Computed values

| formula | symmetry | theory | result | experiment |
|---|---|---|---|---|
| silver telluride (Ag$_{2}$Te) | P2$_{1}$2$_{1}$2$_{1}$ | PET-OMAD-S (machine-learned potential) | lowest optical phonon frequency at Γ (imaginary shown as negative) 32.07 cm⁻¹; direction-averaged CLTE at 300 K 20.84 ppm/°C; overall Grueneisen parameter (T = 300 K) 2.127; constant-pressure heat capacity (Cp) at 300 K 76.38 J/(mol K); absolute entropy at 298.15 K 149.91 J/(mol K) | Ag2Te (P21/c): heat capacity = 88.7 J/(mol K) (298 K); Ag2Te (monoclinic, P21/c): standard entropy = 155 J/(mol K) (298 K) |
| Pd$_{8}$SnSb$_{2}$ | Cm | r²SCAN | energy above the ground-state hull 32 meV atom⁻¹; energy of cohesion 4.18 eV/atom; density of states at the Fermi level 0.37 per eV per atom; unrenormalized Sommerfeld coefficient γ$_{0}$ 9.5 mJ/(mol K²); ρ 10.87 g/cm³; formation energy with SOC -0.429 eV/atom | - |
| TaRhFe | P6$_{3}$/mmc | PBEsol+DMFT | coefficient of the T-linear term in the electronic heat capacity 5.748 mJ/(mol K²) | - |
| Lu$_{3}$Os$_{4}$Si$_{13}$ | Pm$\bar{3}$n | r²SCAN, harmonic | upper bound over lower bound of the lowest forbidden phonon frequency range (DFT-r2SCAN, 1 if there is none) 1.12; ZPVE (r²SCAN) 41.9 meV atom⁻¹; vibrational entropy S$_{vib}$ at 298 K (r2SCAN) 574 J/(mol K) | - |
| MoZn3 | Pmm2 | PBEsol+DMFT | coefficient of the T-linear term in the electronic heat capacity 4.132 mJ/(mol K²) | - |
| Hf$_{4}$Ru$_{3}$Cu | Pmmm | r²SCAN | energy above the ground-state hull 38 meV atom⁻¹; energy of cohesion 6.68 eV/atom; density of states at the Fermi level 0.46 per eV per atom; unrenormalized Sommerfeld coefficient γ$_{0}$ 8.64 mJ/(mol K²); ρ 13.31 g/cm³; formation energy with SOC -0.663 eV/atom | - |
| Cr$_{3}$NiP$_{4}$ | Cm | PBEsol+DMFT | coefficient of the T-linear term in the electronic heat capacity 29.136 mJ/(mol K²) | - |
| CoNi$_{14}$Rh | Amm2 | r²SCAN | energy above the ground-state hull 23 meV atom⁻¹; energy of cohesion 4.69 eV/atom; density of states at the Fermi level 1.12 per eV per atom; unrenormalized Sommerfeld coefficient γ$_{0}$ 42.1 mJ/(mol K²); ρ 9.43 g/cm³ | - |
| NbPtSi | Pnma | PBEsol+DMFT | coefficient of the T-linear term in the electronic heat capacity 4.341 mJ/(mol K²) | - |
| TaCr$_{2}$ | Fd$\bar{3}$m | r²SCAN | entropy of lattice vibrations at 50 K 5.4 J/(mol K); entropy of lattice vibrations at 100 K 22.5 J/(mol K); entropy of lattice vibrations at 200 K 57.6 J/(mol K); entropy of lattice vibrations at 298 K 83.4 J/(mol K); entropy of lattice vibrations at 600 K 133.2 J/(mol K); entropy of lattice vibrations at 1000 K 171.0 J/(mol K) | standard entropy = 88.1 J/(mol K) (cubic, 298 K) |
| TiPd$_{5}$Au$_{4}$ | C2/m | r²SCAN | energy above the ground-state hull 44 meV atom⁻¹; energy of cohesion 4.18 eV/atom; density of states at the Fermi level 0.42 per eV per atom; unrenormalized Sommerfeld coefficient γ$_{0}$ 9.9 mJ/(mol K²); ρ 14.32 g/cm³; formation energy with SOC -0.309 eV/atom | - |
| TiTaO4 | C2/m | PBEsol+DMFT | coefficient of the T-linear term in the electronic heat capacity 18.150 mJ/(mol K²) | - |
| Rb$_{3}$AgF$_{8}$ | P6$_{3}$mc | r²SCAN | energy above the ground-state hull 68 meV atom⁻¹; energy of cohesion 2.97 eV/atom; density of states at the Fermi level 0.85 per eV per atom; unrenormalized Sommerfeld coefficient γ$_{0}$ 24.0 mJ/(mol K²); ρ 3.99 g/cm³ | - |
| Ca2Zn4In3Ga | P-4m2 | r²SCAN | energy above the ground-state hull 83 meV atom⁻¹; energy of cohesion 2.32 eV/atom; density of states at the Fermi level 0.36 per eV per atom; unrenormalized Sommerfeld coefficient γ$_{0}$ 8.5 mJ/(mol K²); ρ 5.80 g/cm³ | - |
| Hf$_{4}$CrFe$_{3}$ | P4/mmm | PBEsol+DMFT | coefficient of the T-linear term in the electronic heat capacity 27.232 mJ/(mol K²) | - |
| BaBOF$_{3}$ | P2$_{1}$/c | r²SCAN | entropy of lattice vibrations at 50 K 13.2 J/(mol K); entropy of lattice vibrations at 100 K 41.4 J/(mol K); entropy of lattice vibrations at 200 K 91.2 J/(mol K); entropy of lattice vibrations at 298 K 130.8 J/(mol K); entropy of lattice vibrations at 600 K 215.4 J/(mol K); entropy of lattice vibrations at 1000 K 286.2 J/(mol K) | - |